{"formula": "Ho2AlSi2", "sg": "Immm", "xc": "r²SCAN", "plasma energy ħω_p [eV]": 4.09, "Fermi velocity vF (rms) [×10⁵ m/s]": 5.34, "λ × ρ0 [×10⁻¹⁶ Ω m²]": 17.4, "min. plasma freq. [eV]": 3.20, "plasma frequency along the direction where it is highest [eV]": 5.12, "ρλ product along the best axis [×10⁻¹⁶ Ω m²]": 12.0}
{"formula": "Ca3Au2Bi3", "sg": "Cmcm", "xc": "r²SCAN+rVV10", "plasma energy ħω_p [eV]": 2.77, "Fermi velocity vF (rms) [×10⁵ m/s]": 5.03, "λ × ρ0 [×10⁻¹⁶ Ω m²]": 33.8, "min. plasma freq. [eV]": 2.74, "plasma frequency along the direction where it is highest [eV]": 2.79, "ρλ product along the best axis [×10⁻¹⁶ Ω m²]": 30.8}
{"formula": "Sc2NbAlB8", "sg": "P6/mmm", "xc": "r²SCAN", "plasma energy ħω_p [eV]": 4.16, "Fermi velocity vF (rms) [×10⁵ m/s]": 5.99, "λ × ρ0 [×10⁻¹⁶ Ω m²]": 17.7, "min. plasma freq. [eV]": 4.03, "plasma frequency along the direction where it is highest [eV]": 4.23, "ρλ product along the best axis [×10⁻¹⁶ Ω m²]": 16.2}
{"formula": "NaTlMn2I8", "sg": "P-3", "xc": "r²SCAN+U+rVV10", "plasma energy ħω_p [eV]": 1.26, "Fermi velocity vF (rms) [×10⁵ m/s]": 2.39, "λ × ρ0 [×10⁻¹⁶ Ω m²]": 87.1, "min. plasma freq. [eV]": 0.45, "plasma frequency along the direction where it is highest [eV]": 1.51, "ρλ product along the best axis [×10⁻¹⁶ Ω m²]": 64.1}
{"formula": "Y3Ru", "sg": "Cmcm", "xc": "r²SCAN", "plasma energy ħω_p [eV]": 2.61, "Fermi velocity vF (rms) [×10⁵ m/s]": 2.68, "λ × ρ0 [×10⁻¹⁶ Ω m²]": 20.8, "min. plasma freq. [eV]": 2.06, "plasma frequency along the direction where it is highest [eV]": 3.11, "ρλ product along the best axis [×10⁻¹⁶ Ω m²]": 14.7}
{"formula": "CaLaPdGe2", "sg": "C2/m", "xc": "r²SCAN", "plasma energy ħω_p [eV]": 2.34, "Fermi velocity vF (rms) [×10⁵ m/s]": 3.46, "λ × ρ0 [×10⁻¹⁶ Ω m²]": 34.1, "min. plasma freq. [eV]": 1.65, "plasma frequency along the direction where it is highest [eV]": 2.90, "ρλ product along the best axis [×10⁻¹⁶ Ω m²]": 26.3}
{"formula": "Cu2ZnIn", "sg": "P4/mmm", "xc": "r²SCAN", "plasma energy ħω_p [eV]": 7.87, "Fermi velocity vF (rms) [×10⁵ m/s]": 14.4, "λ × ρ0 [×10⁻¹⁶ Ω m²]": 11.7, "min. plasma freq. [eV]": 6.66, "plasma frequency along the direction where it is highest [eV]": 8.40, "ρλ product along the best axis [×10⁻¹⁶ Ω m²]": 10.4}
{"formula": "Y2Rh4In3", "sg": "Cmce", "xc": "r²SCAN", "plasma energy ħω_p [eV]": 2.56, "Fermi velocity vF (rms) [×10⁵ m/s]": 3.23, "λ × ρ0 [×10⁻¹⁶ Ω m²]": 26.5, "min. plasma freq. [eV]": 2.23, "plasma frequency along the direction where it is highest [eV]": 2.88, "ρλ product along the best axis [×10⁻¹⁶ Ω m²]": 22.3}